| formula | symmetry | system | method | remark | ΔHf [eV/atom] |
|---|---|---|---|---|---|
| Zr3TaN | Pm-3m | - | GGA-PBEsol | - | -0.72 |
| Ca2InBi4 | I4/mmm | - | r2SCAN+rVV10 | - | -0.50 |
| CsRbSnBrCl₃I₂ | C2 | - | GGA-PBEsol | - | -1.38 |
| Ce₂Np₂N₇ | Fd3̄m | - | r²SCAN | - | -1.40 |
| VMoP₂ | P3̄m1 | - | r²SCAN | - | -0.79 |
| niocalite Ca₇NbSi₄O₁₇F | - | - | r²SCAN | - | -3.34 |
| Hf₂Ru₃Sn | P4/mmm | - | r²SCAN | - | -0.65 |
| PoAsBr | P3m1 | - | rev-vdW-DF2 | - | -0.34 |
| ZnAl₃As₃S | Pmn2₁ | - | HSEsol | - | -0.66 |
| LaAgCuIn3 | P-6m2 | - | PET-MAD-S 1.6 (machine-learned potential) | - | -0.32 |
| LuFeC₂ | P4/nmm | - | mBEEF | doubtful: it includes the strain energy of another functional's geometry | -0.23 |
| LaAgO₂ | R3̄m | - | HSE | - | -2.27 |
| LiSr₃Y₃Sn₅O₁₈ | P2₁/m | - | HSE | - | -2.41 |
| Li₃MnAl₂NbO₇ | P3m1 | - | r2SCAN+U | - | -2.74 |
| La₃Al₂Sn₃ | Cmcm | - | r²SCAN | - | -0.70 |
| AgIn₃SbAsSe₂ | Pm | SL with (m, n) = (2, 2) | GGA-PBEsol | - | -0.23 |